DFT results

When monoclinic CaSi2O5 is calculated with r2SCAN, the average distance from the Si site to its first coordination shell is 1.732 Å.